First-principles data

At the a model fitted to full electron-phonon transport (PBEsol, on bands fitted to HSE06's) level, InSnO3 in P-31m shows an optimized power factor S²σ for electron doping (directional mean, model calibrated on full matrix elements) of 3.2 μW/(cm K²). At the a model fitted to full electron-phonon transport (PBEsol, on bands fitted to HSE06's, with spin-orbit coupling) level, WS2 in P63/mmc shows an optimized power factor S²σ for electron doping (directional mean, model calibrated on full matrix elements) of 53 μW/(cm K²). At the a model fitted to full electron-phonon transport (PBEsol, on bands fitted to HSE06's) level, Ca2Ge3O8 in C2/m shows an optimized power factor S²σ for electron doping (directional mean, model calibrated on full matrix elements) of 4.0 μW/(cm K²).